Calculated properties

| Crystal | Symmetry | System | Functional | Remark | Result |
|---|---|---|---|---|---|
| Rb$_{12}$PuO$_{7}$ | R$\bar{3}$ | - | r2SCAN+rVV10 | - | ΔE$_{f}$ -1.42 eV/atom |
| C$_{16}$H$_{28}$CuN$_{2}$O$_{10}$S$_{4}$ | P$\bar{1}$ | - | r2SCAN+rVV10 | - | NN H–O separation 0.97 angstrom; NN N–H separation 1.04 angstrom; NN H–C separation 1.09 angstrom; NN C–O separation 1.22 angstrom; NN C–S separation 1.71 angstrom; NN Cu–S separation 2.27 angstrom |
| CeVI$_{6}$ | P$\bar{3}$1m | - | r2SCAN+U+rVV10 | - | conduction-band effective mass 7.30 mₑ |
| IrPt$_{3}$B$_{2}$ | C2/m | - | r2SCAN | - | NN Ir–B separation 2.06 angstrom; NN Pt–B separation 2.16 angstrom |
| ordered Ba$_{0.5}$Sr$_{0.5}$AgTeF | P4mm | - | r2SCAN | without LO-TO splitting | highest-frequency Γ mode without LO–TO splitting 251 cm-1 |
| TiVBr$_{6}$ | P$\bar{3}$1m | - | r2SCAN+U+rVV10 | - | energy above the convex hull 20 meV per atom; density ρ 4.22 g/cm^3 |
| Mo$_{3}$TaSe$_{4}$Te$_{4}$ | Pm | - | HSE06 | - | electronic density of states near the Fermi level (within about 0.4 eV) 0.290 states/eV per atom |
| Nb$_{2}$Mo$_{2}$V$_{3}$CrC$_{4}$ | I4mm | - | PBEsol | - | electronic density of states near the Fermi level (within about 0.4 eV) 0.597 states/eV per atom; Voigt–Reuss–Hill shear modulus 160.5 GPa; Young's modulus (Voigt–Reuss–Hill average) 402.0 GPa; highest Gamma-point phonon wavenumber of the calculated cell 711.7 cm-1; alloy formation enthalpy from the P4mm parent compounds NbMoCr$_{2}$C$_{2}$ and NbMoV$_{2}$C$_{2}$ -13.90 meV per atom; ν (Hill average) 0.253 |
| GdCo4Sn6 | I-42m | - | r2SCAN | - | shear modulus μ 56 GPa; tensile modulus 143 GPa |
| Al$_{0.75}$Ga$_{0.25}$As/In$_{0.625}$Al$_{0.375}$As$_{0.125}$P$_{0.875}$ (substrate: GaAs(001)) | - | - | HSE06 + spin-orbit coupling | - | barrier height for electrons going from the first layer to the second layer -0.019 eV; barrier height for holes going from the first layer to the second layer 0.134 eV; calculated E$_{g}$(first layer) 1.961 eV; calculated E$_{g}$(second layer) 2.076 eV |
| BiMg2O2(PO4) | Pnma | Pb on Bi's site, in the growth that favours it most | r2SCAN with HSE06 band edges | - | ΔE$_{f}$(q = 0) with the Fermi energy at the VBM 1.06 eV; ΔE$_{f}$(q = -1) with the Fermi energy at the VBM 2.79 eV |
| Hg$_{0.3125}$Zn$_{0.6875}$Se$_{0.375}$Te$_{0.625}$/zinc telluride (substrate: ZnTe(110)) | - | - | HSE06 + spin-orbit coupling | - | barrier height for electrons going from the first layer to the second layer 1.02 eV; barrier height for holes going from the first layer to the second layer -0.00676 eV; calculated E$_{g}$(first layer) 0.971 eV; calculated E$_{g}$(second layer) 1.99 eV |
| YCuBC | P4/nmm | (100) surface, 3.5 Å film | r2SCAN | doubtful | electronic density of states near the Fermi level (within about 0.2 eV) 0.386 states/eV per atom |
| Na$_{2}$NiH$_{4}$ | I4/mmm | - | r2SCAN | - | energy above the convex hull 18 meV per atom; energy of cohesion 2.54 eV/atom; density ρ 2.17 g/cm^3 |
| crystalline NbTa gate on a-HfO$_{2}$, with 7 interfacial O atoms per nm² | - | - | r2SCAN | a learned potential made the glass; this method failed its lab check | effective work function of the metal on the dielectric 4.231 eV |
| Sm(NH$_{2}$SO$_{3}$)$_{3}$·H$_{2}$O | P$\bar{1}$ | - | r2SCAN+rVV10 | - | K$_{0}$ 32 GPa |
| VCl$_{3}$ | R$\bar{3}$ | nanosheet, layer number N = 1 | rev-vdW-DF2 | - | ΔE$_{f}$ -1.36 eV/atom |
| Sc$_{3}$IrCu$_{2}$Al$_{3}$ | P$\bar{6}$2m | - | r2SCAN | - | unscreened plasma energy of the conduction electrons 3.67 eV; minimum principal-axis bare plasma energy ħω_p,min 3.15 eV; first (lowest) plasmon energy 15.15 eV; negative of the ratio of the real to the imaginary part of the permittivity at 633 nm 0.07; fraction of incident sunlight absorbed by an opaque specimen 41 %; luminous transmittance of a 10 nm thick film 32 % |
| Cu$_{2}$ZnSiSe$_{3}$S | Cm | - | r2SCAN | - | abs(C$_{Q}$) for S 16.7 MHz; position of the highest-frequency peak in the sulfur NQR spectrum 8.61 MHz |
| GaAlPBi | P-4m2 | - | mBEEF | - | ΔE$_{f}$ -0.19 eV/atom |
| ordered CdAs$_{1.5}$P$_{0.5}$ | C2 | - | TASK | - | conduction-band effective mass 0.25 mₑ |
| FeCu$_{4}$Zn$_{5}$ | P4/mmm | - | r2SCAN | - | ε′(633 nm) -13; Im(ε) at 633 nm 12 |
| AgAlTeS | Cc | temp. 300 K | r2SCAN+rVV10 | - | frequency ω at which the normalized cumulative κ$_{L}$ of 100 nm grains reaches 50% 37 cm-1; frequency ω at which the normalized cumulative κ$_{L}$ of 100 nm grains reaches 90% 307 cm-1 |
| Sr$_{2}$V(PO$_{4}$)$_{3}$ | C2/c | - | HSE06 | - | calculated direct band gap 2.21 eV; calculated energy gap including spin-orbit interaction 2.18 eV |